{"compound": "CuTe", "space_group": "P4₂/mnm, tetragonal", "method": "HSE03", "theoretical band gap Eg [eV]": 0.00}
{"compound": "monoclinic Ag₂CO₃", "method": "GW (G₀W₀@HSE06)", "theoretical band gap Eg [eV]": 2.82, "experiment": "band gap 2.5 eV (monoclinic)"}
{"compound": "Ti2Sb2TeSe", "space_group": "Imm2", "method": "DFT-HSE06", "theoretical band gap Eg [eV]": 0.00}
{"compound": "ScLa₃S₆", "space_group": "R3̄, rhombohedral", "method": "DD-RSH-CAM with spin-orbit coupling", "theoretical band gap Eg [eV]": 4.02}
{"compound": "Rb2MgGeCl6", "space_group": "Fm-3m", "method": "r²SCAN+rVV10", "theoretical band gap Eg [eV]": 3.46}
{"compound": "IrMg₃O₆", "space_group": "Ia3̄, cubic", "method": "DFT-HSE06", "theoretical band gap Eg [eV]": 1.94}
{"compound": "Nb₆VTi", "space_group": "P4/mmm, tetragonal", "system": "keeping the TiVMo₆ lattice", "method": "DFT-PBEsol", "theoretical band gap Eg [eV]": 0.00}
{"compound": "BiTl", "space_group": "P3̄m1, trigonal", "method": "r²SCAN+rVV10", "theoretical band gap Eg [eV]": 0.00}
{"compound": "Tl2RuOF5", "space_group": "I4mm", "method": "DFT-HSE06", "theoretical band gap Eg [eV]": 2.61}
{"compound": "GaIn₂As₃", "space_group": "P3m1, trigonal", "system": "keeping the In₂GaP₃ lattice", "method": "PBE0", "theoretical band gap Eg [eV]": 1.57}
{"compound": "Al₂NiRu₂", "space_group": "I4mm, tetragonal", "system": "(110)-oriented surface, t_film = 6.2 Å", "method": "HSE12", "theoretical band gap Eg [eV]": 0.00}
{"compound": "Cu₃Ag", "space_group": "C2/m, monoclinic", "method": "DFT-HSE06", "theoretical band gap Eg [eV]": 0.00}
{"compound": "In₅Au₃Mg", "space_group": "C2/c, monoclinic", "method": "DFT-r2SCAN", "theoretical band gap Eg [eV]": 0.00}
{"compound": "TaTiCe₂N₅", "space_group": "Cmc2₁, orthorhombic", "method": "DFT-HSE06", "theoretical band gap Eg [eV]": 0.00}
{"compound": "wurtsalt ZrZnN₂", "method": "DFT-HSE06", "theoretical band gap Eg [eV]": 3.25}
{"compound": "Pd₃BaNa₄F₁₂", "space_group": "Im3̄, cubic", "method": "DFT-HSE06", "theoretical band gap Eg [eV]": 3.81}